First-principles data

Crystal & Symmetry & System & experiment & Functional & Remark & Result \\
\hline
monoclinic iron(II) molybdate & P2/c, #13 & - & - & r2SCAN+U & - & mean Bader charge (Fe) 1.58 e; mean Bader charge (Mo) 2.88 e; mean Bader charge (O) -1.11 e \\
Sn5S2Se2Te & R3m & - & - & DFT (LDA) & - & theoretical smallest direct gap 0.294 eV \\
D1a TiCu$_{4}$ & - & - & - & DFT (r2SCAN) & - & bulk modulus 160 GPa \\
KInP$_{2}$S$_{7}$ & No. 5 & CB electrons & - & r2SCAN+SOC & - & highest power factor over relaxation time (300 K) 8.8 ×10¹⁰ W/(m K² s); highest power factor over relaxation time (600 K) 12 ×10¹⁰ W/(m K² s); highest power factor over relaxation time (900 K) 11 ×10¹⁰ W/(m K² s) \\
CaTiF$_{5}$ & No. 15 & - & - & r2SCAN+U & - & formation energy -3.9 eV/atom \\
AuAsO$_{4}$ & No. 15 & native O interstitial, in equilibrium with the phases into which the crystal would decompose & - & r2SCAN with HSE06 band edges & further charges may be stable & formation energy with Fermi level at valence band top (charge +2) 1.23 eV; formation energy with Fermi level at valence band top (charge +1) 1.20 eV; formation energy with Fermi level at valence band top (charge 0) 2.23 eV; formation energy with Fermi level at valence band top (charge -1) 5.11 eV \\
EuHg$_{5}$ & No. 65 & - & - & DFT (r2SCAN) & - & electrons per atom (filled shells, Eu 5d) 2.2; band centre from the Fermi level (filled shells, Eu 5d) -3.04 eV; electrons per atom (filled shells, Eu 4f) 6.9; band centre from the Fermi level (filled shells, Eu 4f) -0.48 eV; electrons per atom (filled shells, Hg 5d) 9.9; band centre from the Fermi level (filled shells, Hg 5d) -7.43 eV \\
RbOH & No. 36 & - & - & DFT (r2SCAN) & - & mean phonon frequency (Rb) 81 cm-1; mean phonon frequency (O) 252 cm-1; mean phonon frequency (H) 1669 cm-1 \\
Ti$_{2}$AuIn & No. 139 & - & - & DFT-PBEsol & - & density 9.80 g/cm³; energy above competing phases 22 meV/atom; states at Fermi level 1.25 per eV per atom \\
CsBaHg$_{4}$ & No. 191 & - & - & DFT (r2SCAN) & - & permittivity at 633 nm (ε1) 0.36; permittivity at 633 nm (ε2) 13 \\
Y$_{0.4}$O$_{0.6}$ glass & - & W substitutional on Y, mean over sites & - & hybrid DFT (HSE06) & this method missed its lab check; a learned potential made the glass & vertical level above valence band (charge +1 to +2) 2.15 eV; vertical level below conduction band (charge +1 to +2) 3.01 eV; vertical level above valence band (charge 0 to +1) 2.57 eV; vertical level below conduction band (charge 0 to +1) 2.59 eV; vertical level above valence band (charge 0 to -1) 5.27 eV; vertical level below conduction band (charge 0 to -1) -0.06 eV \\
BaSrHgSb$_{2}$ & No. 36 & - & - & r2SCAN+rVV10 shifted to the HSE06 gap & - & theoretical onset above band gap 0.16 eV; onset of direct absorption at 10 per μm 1.86 eV; direct absorption at 589 nm 21 per μm; efficiency of an ideal solar cell 0.5 μm thick by direct absorption 17.2 % \\
Ac$_{2}$ZnCrO$_{6}$ & No. 123 & - & - & r2SCAN+U shifted to the HSE06 gap & - & refractive index at 589 nm (across c) 2.42; refractive index at 589 nm (along c) 2.18 \\
TbNiGe & Pnma & - & - & DFT (r2SCAN) & metallic, and in good metals electrons carry most of the heat & electronic thermal conductivity by Wiedemann Franz at 300 K 15 W/(m K); bulk over shear modulus 1.81; longitudinal sound speed 4.61 km/s; transverse sound speed 2.60 km/s; mean sound speed 2.89 km/s; Debye temperature 331 K; minimum lattice thermal conductivity 0.80 W/(m K) \\
FePd2 & I4/mmm & (103) surface, ending in FePd2 over FePd2 & - & DFT (r2SCAN) & - & work function 4.7 eV \\
Bi14O16(SeO4)5 & C2 & - & - & DFT (r2SCAN) & - & powder d 0.99 pm/V; largest d with pump and harmonic polarised alike 1.72 pm/V; Miller ratio 0.017 pm/V \\
Ca$_{3}$Pd$_{7}$As$_{4}$ & No. 12 & - & - & DFT (r2SCAN) & - & states at the Fermi level 0.45 per eV per atom \\
MgPd$_{7}$Cu$_{4}$ & No. 2 & - & - & DFT (r2SCAN) & - & mean Bader basin volume (Mg) 5.2 Å³; mean Bader basin volume (Pd) 16.5 Å³; mean Bader basin volume (Cu) 11.7 Å³ \\
Ni2Zn2Ga & C2/m & - & - & DFT (r2SCAN) & - & width of hyperbolic range 0.00 eV; mean interband ε2 from 800 to 2500 nm 20 \\
Zn$_{2}$TeSe & No. 122 & - & - & r2SCAN+rVV10 & - & thermal expansion at 300 K (a) 7.3 ppm/K; thermal expansion at 300 K (b) 7.3 ppm/K; thermal expansion at 300 K (c) 8.4 ppm/K \\
La$_{0.5}$Y$_{0.5}$GaO$_{3}$/BaTi$_{0.5}$Ge$_{0.5}$O$_{3}$ heterojunction on SrTiO$_{3}$(001) & - & - & - & a dielectric-dependent hybrid+SOC & - & hole barrier from the first layer into the second -0.275 eV; theoretical first layer's gap 5.928 eV; theoretical second layer's gap 4.408 eV \\
SrSbBiO6 & P312 & -3% uniaxial strain along [11-20] & - & DFT-PBEsol & - & lowest optical phonon at the zone centre (negative if imaginary) 104.0 cm⁻¹; mean electronic relative permittivity 3.990; long-wavelength refractive index (mean over directions) 1.998 \\
rock salt InTe & - & - & bulk modulus 69.7 GPa (6-coordinate) & r2SCAN+rVV10 & - & bulk modulus 49 GPa \\
GeIrTe & No. 14 & - & - & DFT (r2SCAN) & - & gap slope with pressure 21.5 meV/GPa; theoretical gap slope with log volume -2.85 eV; theoretical least direct gap slope with log volume -3.07 eV; hydrostatic bulk modulus 133 GPa \\
KSc(C$_{2}$O$_{4}$)$_{2}$·2H$_{2}$O & No. 180 & - & - & r2SCAN+rVV10 & - & field gradient Vzz (K) -0.39 ×10²¹ V/m²; field gradient's asymmetry (K) 0.03; quadrupole coupling size (K) 0.572 MHz; highest NQR line (K) 0.286 MHz; field gradient Vzz (Sc) -2.99 ×10²¹ V/m²; field gradient's asymmetry (Sc) 0.15 \\
ErH2 on 3C-SiC(001) & - & - & - & r2SCAN with HSE06 band edges & this method failed its lab check; 4f levels left out & electron barrier 0.41 eV; hole barrier 1.82 eV \\
chalcopyrite ZnGeP$_{2}$ & No. 122 & Ge on the Zn site, in the growth that favours it most & - & r2SCAN with HSE06 band edges & - & formation energy with Fermi level in mid gap 1.15 eV \\
SrIn2N2 & P63/mmc & - & - & DFT (r2SCAN) & - & rms displacement at 298 K (Sr, c) 0.079 Å; rms displacement at 298 K (Sr, perpendicular to c) 0.071 Å; rms displacement at 298 K (In, c) 0.068 Å; rms displacement at 298 K (In, perpendicular to c) 0.075 Å; rms displacement at 298 K (N, c) 0.080 Å; rms displacement at 298 K (N, perpendicular to c) 0.074 Å \\
Mg$_{2}$AsN$_{3}$ & No. 36 & Si substitutional on As & - & r2SCAN with HSE06 band edges & further charges may be stable & emission width at 300 K (electron capture at charge 0) 0.54 eV \\
TaWTi & No. 38 & - & - & DFT-PBEsol & - & volume 16 Å³/atom \\
tetragonal BaTiO$_{3}$(100)/KZnF$_{3}$(100) stack & - & - & - & r2SCAN+rVV10 with HSE06 band edges & - & valence offset (film less substrate) 2.01 eV; conduction offset (film less substrate) -1.08 eV \\
Nb$_{6}$CoAl & No. 200 & - & - & DFT (r2SCAN) & - & field gradient Vzz (Nb) 13.7 ×10²¹ V/m²; field gradient's asymmetry (Nb) 0.23; quadrupole coupling size (Nb) 106 MHz; highest NQR line (Nb) 17.5 MHz; field gradient Vzz (Co) 0.00 ×10²¹ V/m²; field gradient Vzz (Al) 0.00 ×10²¹ V/m² \\